Simulation summary

Compound & Space group & Theory & E_f [eV atom⁻¹] \\
\hline
Li2TcSi3 & P63/mmc & r²SCAN & -0.2 \\
Y2CoAl4Si2 & I4/mmm & r²SCAN & -0.6 \\